Computed values

CsF5MgTl2 in Immm by HSE06 -> calculated band gap 4.78 eV
Cd2MgS3 in P3m1, neutral Cd vacancy (site 1 of 2), 24-atom supercell, referenced to the pure elements by r2SCAN -> formation energy 4.59 eV